Simulation summary

CsCdAsSe3 [P21/c] / r²SCAN+rVV10 with HSE06 band edges / n type limit below conduction band 0.85 eV